DFT results

| crystal | space group | system | functional | result |
|---|---|---|---|---|
| BaAgCuSeS | C2/m | - | PBEsol | E_f -0.9 eV/atom |
| CrSBr | Pmmn | at 600 K | r2SCAN+rVV10 | 50% thermal conductivity accumulation frequency at 100 nm grain size 98 cm^-1; 90% thermal conductivity accumulation frequency at 100 nm grain size 218 cm^-1 |